Calculated properties

| Crystal | Space group | Functional | Remark | Average volume per atom [Å^3/atom] |
|---|---|---|---|---|
| SnGe2O6 | P42/mnm, No. 136 | HSE06 | - | 10.2 |
| Al5Nb3O12 | P-3c1, No. 165 | r2SCAN+rVV10 | - | 9.9 |
| MgTeO4 | P2/c | r2SCAN | - | 11.0 |
| BaGaAs | P3m1 | r2SCAN+rVV10 | - | 28.1 |
| monoclinic Li2ZrO3 | C2/c, No. 15 | r2SCAN | - | 10.1 |
| YAgTa2Te6 | P-1 | r2SCAN+rVV10 | - | 28.4 |
| AuInTe2 | I-42d, No. 122 | HSE06 | - | 33.2 |
| Cs2NbVS4 | P-6m2 | LDA | - | 20.4 |
| WCl3 | R-3c, No. 167 | LDA | doubtful: a missing or small moment may come from starting with too little spin, or none | 19.6 |
| YMgRh4 | F-43m, No. 216 | r2SCAN | - | 16.8 |
| CaRuF5 | C2/c, No. 15 | r2SCAN | - | 15.0 |
| CsScSe2 | R-3m, No. 166 | r2SCAN | - | 29.3 |